Simulation summary

crystal & symmetry & functional & result \\
\hline
Ba₄Mo₂TcO₁₂ & R-3m & r2SCAN+U & volume of the conventional unit cell (hexagonal axes) 790.6 Å³; number of formula units Z 3 \\
VPO₅ & P4/nmm & optB88-vdW & unit cell volume 159.2 Å³; number of atoms in the cell 14 \\